Ti3ZnSb2 (P-4m2)
functional: DFT (r2SCAN)
volume of the unit cell (6 atoms): 111.5 Å³

ReMo2Se4Te2 (P3m1)
functional: r2SCAN+rVV10
volume of the unit cell: 207.9 Å³
number of formula units Z: 1